First-principles data

r2SCAN predicts that the lithium nickel protactinium sulfide LiNiPaS3 (P21/m) has an E_above_hull of 35 meV/atom, a cohesive energy Ec of 5.01 eV/atom, a crystallographic density Dx of 5.99 g/cm³ and a DFT+SOC formation energy of -1.439 eV/atom.
r2SCAN+rVV10 gives the cesium calcium cadmium bromide Cs2CaCdBr6 (P-3m1) an E_above_hull of 9 meV/atom, a cohesive energy Ec of 3.27 eV/atom and a crystallographic density Dx of 4.29 g/cm³.
r2SCAN+U+rVV10 gives WI2Cl2 (Cmmm) an E_above_hull of 98 meV/atom and a crystallographic density Dx of 5.51 g/cm³.
r2SCAN+rVV10 gives the lead scandium indium chloride PbScInCl6 (P312) an E_above_hull of 45 meV/atom, a cohesive energy Ec of 3.77 eV/atom, a crystallographic density Dx of 3.50 g/cm³ and a DFT+SOC formation energy of -1.748 eV/atom.
r2SCAN+U+rVV10 gives LiFe3Cl9 (Cc) an E_above_hull of 105 meV/atom and a crystallographic density Dx of 2.28 g/cm³.
r2SCAN predicts that the lithium actinium tantalum sulfide LiAc2TaS6 (R-3) has an E_above_hull of 10 meV/atom, a cohesive energy Ec of 5.32 eV/atom, a crystallographic density Dx of 6.16 g/cm³ and a DFT+SOC formation energy of -1.884 eV/atom.
r2SCAN+rVV10 gives TlCuGa2Br8 (P-3) an E_above_hull of 29 meV/atom, a cohesive energy Ec of 2.88 eV/atom, a crystallographic density Dx of 5.06 g/cm³ and a DFT+SOC formation energy of -0.826 eV/atom.
r2SCAN+rVV10 predicts that C13H11NSSe (P-1) has an E_above_hull of 273 meV/atom, a cohesive energy Ec of 4.95 eV/atom and a crystallographic density Dx of 1.72 g/cm³.
r2SCAN+rVV10 predicts that C2H4N4S (P21/c) has an E_above_hull of 84 meV/atom, a cohesive energy Ec of 4.40 eV/atom and a crystallographic density Dx of 1.79 g/cm³.
r2SCAN+rVV10 gives the silver americium bromide AgAmBr6 (C2/m) an E_above_hull of 89 meV/atom, a cohesive energy Ec of 2.78 eV/atom, a crystallographic density Dx of 5.51 g/cm³ and a DFT+SOC formation energy of -0.981 eV/atom.
r2SCAN+rVV10 predicts that the barium platinum uranium sulfide Ba2PtUS6 (I4/m) has an E_above_hull of 67 meV/atom, a cohesive energy Ec of 5.12 eV/atom, a crystallographic density Dx of 6.04 g/cm³ and a DFT+SOC formation energy of -1.634 eV/atom.
r2SCAN+U gives the yttrium magnesium cobalt oxide Y2MgCoO6 (R-3) an E_above_hull of 59 meV/atom and a crystallographic density Dx of 5.57 g/cm³.
r2SCAN predicts that the potassium thallium technetium fluoride KTlTcF6 (P-31c) has an E_above_hull of 38 meV/atom, a cohesive energy Ec of 4.17 eV/atom, a crystallographic density Dx of 4.48 g/cm³ and a DFT+SOC formation energy of -2.538 eV/atom.
r2SCAN gives the gadolinium copper scandium oxide GdCu2ScO4 (P-3m1) an E_above_hull of 85 meV/atom, a cohesive energy Ec of 5.88 eV/atom and a crystallographic density Dx of 5.67 g/cm³.
r2SCAN gives LaAgOTe (P4/nmm) an E_above_hull of 0.0 meV/atom, a cohesive energy Ec of 5.09 eV/atom, a crystallographic density Dx of 7.24 g/cm³ and a DFT+SOC formation energy of -2.108 eV/atom.
r2SCAN+rVV10 predicts that the silver mercury gold chloride Ag2HgAuCl6 (P1) has an E_above_hull of 59 meV/atom, a cohesive energy Ec of 2.48 eV/atom, a crystallographic density Dx of 5.58 g/cm³ and a DFT+SOC formation energy of -0.598 eV/atom.
r2SCAN gives the calcium manganese arsenide CaMn2As2 (P-3m1) an E_above_hull of 0.0 meV/atom, a cohesive energy Ec of 3.77 eV/atom and a crystallographic density Dx of 4.62 g/cm³.
r2SCAN predicts that CuScW2O8 (P-1) has an E_above_hull of 28 meV/atom, a cohesive energy Ec of 6.28 eV/atom, a crystallographic density Dx of 7.02 g/cm³ and a DFT+SOC formation energy of -2.392 eV/atom.
r2SCAN+U predicts that Mg30ZnVO32 (P4/mmm) has an E_above_hull of 13 meV/atom and a crystallographic density Dx of 3.77 g/cm³.
r2SCAN+U predicts that the thallium mercury uranium chloride Tl2HgUCl6 (P1) has an E_above_hull of 54 meV/atom and a crystallographic density Dx of 4.67 g/cm³.
r2SCAN+U predicts that the cadmium nickel plutonium oxide CdNiPuO6 (C2/c) has an E_above_hull of 146 meV/atom and a crystallographic density Dx of 7.52 g/cm³.
r2SCAN+U predicts that the yttrium vanadium oxide Y2VO5 (C2/c) has an E_above_hull of 68 meV/atom and a crystallographic density Dx of 4.57 g/cm³.
r2SCAN+rVV10 predicts that Ba6Te3SeS2 (C2/m) has an E_above_hull of 26 meV/atom, a cohesive energy Ec of 4.72 eV/atom, a crystallographic density Dx of 4.89 g/cm³ and a DFT+SOC formation energy of -2.243 eV/atom.
r2SCAN gives CsUO2(NO3)3 (R-3c) an E_above_hull of 0.0 meV/atom, a cohesive energy Ec of 4.53 eV/atom, a crystallographic density Dx of 3.70 g/cm³ and a DFT+SOC formation energy of -1.298 eV/atom.